bismuthyl nitrate (BiO(NO₃)) [Aem2]; r²SCAN+rVV10; minimum N–O interatomic distance 1.19 Å; minimum Bi–O interatomic distance 2.23 Å
FePtAu₂ [P4mm]; r²SCAN; minimum Fe–Pt interatomic distance 2.62 Å; minimum Fe–Au interatomic distance 2.75 Å; Au–Au nearest-neighbor distance 2.82 Å
FrSr₂Ta₃O₁₀ [P4/mmm]; r²SCAN; minimum Ta–O interatomic distance 1.77 Å; minimum Sr–O interatomic distance 2.61 Å; minimum Fr–O interatomic distance 3.26 Å
MoSnSb [Fddd]; r²SCAN; minimum Mo–Sb interatomic distance 2.75 Å; Sn–Sn nearest-neighbor distance 2.89 Å
Hg3HfSe2Cl6 [P21/c]; r²SCAN+rVV10; minimum Hf–Cl interatomic distance 2.45 Å; minimum Hg–Se interatomic distance 2.51 Å
Pt₉AuGa₂ [P4/mmm]; r²SCAN; minimum Pt–Ga interatomic distance 2.70 Å; Pt–Pt nearest-neighbor distance 2.74 Å; minimum Pt–Au interatomic distance 2.78 Å
C₁₇H₁₇BrO₄ [P1̄]; r²SCAN+rVV10; minimum C–H interatomic distance 1.08 Å; minimum C–O interatomic distance 1.21 Å; C–C nearest-neighbor distance 1.33 Å; minimum C–Br interatomic distance 1.90 Å
La₅Sb₂NSe [P4/mmm]; r²SCAN+rVV10; minimum La–N interatomic distance 2.38 Å; minimum La–Se interatomic distance 2.92 Å; minimum La–Sb interatomic distance 3.34 Å
Y3ScGa2 [Ibam]; r²SCAN; minimum Sc–Ga interatomic distance 2.95 Å; minimum Y–Ga interatomic distance 3.00 Å
VNi₁₂Ga₃ [P4/mmm]; r²SCAN; Ni–Ni nearest-neighbor distance 2.46 Å; minimum V–Ni interatomic distance 2.46 Å; minimum Ni–Ga interatomic distance 2.49 Å
CoTc₂O₈ [P3̄m1]; r²SCAN+U+rVV10; minimum Tc–O interatomic distance 1.69 Å; minimum Co–O interatomic distance 2.03 Å
Rb₄PoS [R3̄m]; r²SCAN+rVV10; minimum Rb–S interatomic distance 3.30 Å; minimum Rb–Po interatomic distance 3.63 Å
Mg₃Cr₃O₈ [R3̄m]; r²SCAN+U; minimum Cr–O interatomic distance 1.96 Å; minimum Mg–O interatomic distance 1.96 Å
Sc₃Co₄As₄ [Immm]; r²SCAN; minimum Co–As interatomic distance 2.33 Å; minimum Sc–As interatomic distance 2.71 Å
Cu₆Au₂Zn [C2/m]; r²SCAN; Cu–Cu nearest-neighbor distance 2.41 Å; minimum Cu–Zn interatomic distance 2.50 Å; minimum Au–Zn interatomic distance 2.61 Å
C₁₀H₁₈Cu₂N₄O₁₀ [P1̄]; r²SCAN+rVV10; minimum H–O interatomic distance 0.97 Å; minimum N–H interatomic distance 1.02 Å; minimum H–C interatomic distance 1.08 Å; minimum C–O interatomic distance 1.24 Å; C–C nearest-neighbor distance 1.39 Å; minimum Cu–O interatomic distance 1.95 Å
SrAg2Te2 [P-3m1]; r²SCAN+rVV10; minimum Ag–Te interatomic distance 2.86 Å; minimum Sr–Te interatomic distance 3.29 Å
Sc₂Co₃Zn [P6₃/mmc]; r²SCAN; Co–Co nearest-neighbor distance 2.39 Å; minimum Co–Zn interatomic distance 2.53 Å; minimum Sc–Co interatomic distance 2.87 Å
Rb2TlMn2Cl7 [I4/mmm]; r²SCAN+U+rVV10; minimum Mn–Cl interatomic distance 2.50 Å; minimum Rb–Cl interatomic distance 3.24 Å; minimum Tl–Cl interatomic distance 3.49 Å
Zn₃Ga₂(SeO₃)₆ [P2₁/c]; r²SCAN; minimum Se–O interatomic distance 1.69 Å; minimum Ga–O interatomic distance 1.91 Å; minimum Zn–O interatomic distance 1.99 Å
Cu₂AsS₄ [I4̄2m]; r²SCAN; minimum As–S interatomic distance 2.21 Å; minimum Cu–S interatomic distance 2.26 Å
LaAg2BiO2S2 [P4mm]; r²SCAN; minimum Bi–O interatomic distance 2.31 Å; minimum La–O interatomic distance 2.40 Å; minimum Ag–S interatomic distance 2.63 Å
NiPt₃O₆ [Cmmm]; r²SCAN+U; minimum Pt–O interatomic distance 1.96 Å; minimum Ni–O interatomic distance 2.15 Å
Bi₂HgF₁₂ [P1̄]; r²SCAN+rVV10; minimum Bi–F interatomic distance 1.96 Å; minimum Hg–F interatomic distance 2.27 Å
Nb3Mo7 [C2/m]; r²SCAN; Mo–Mo nearest-neighbor distance 2.75 Å; minimum Nb–Mo interatomic distance 2.75 Å
RhHfTe₄ [P2/m]; r²SCAN+rVV10; minimum Rh–Te interatomic distance 2.69 Å; minimum Hf–Te interatomic distance 2.82 Å
LaMg2PtIn [I4mm]; r²SCAN; minimum Mg–Pt interatomic distance 2.75 Å; minimum Pt–In interatomic distance 2.79 Å; minimum La–Pt interatomic distance 3.22 Å
Tl₅At₂Br₃ [C2/m]; r²SCAN+rVV10; minimum Tl–Br interatomic distance 3.18 Å; minimum Tl–At interatomic distance 3.56 Å
Tl₅Sr₃Br₁₂ [P6̄2m]; r²SCAN+rVV10; minimum Sr–Br interatomic distance 2.99 Å; minimum Tl–Br interatomic distance 3.15 Å
KNb₃O₆(SeO₃)₂ [Pbcm]; r²SCAN; minimum Se–O interatomic distance 1.71 Å; minimum Nb–O interatomic distance 1.79 Å; minimum K–O interatomic distance 2.90 Å
NaSrB5O9 [P21/c]; r²SCAN; minimum B–O interatomic distance 1.33 Å; minimum Na–O interatomic distance 2.39 Å; minimum Sr–O interatomic distance 2.51 Å
LaRh₆Sn₄ [P6̄m2]; r²SCAN; minimum Rh–Sn interatomic distance 2.62 Å; minimum La–Sn interatomic distance 3.30 Å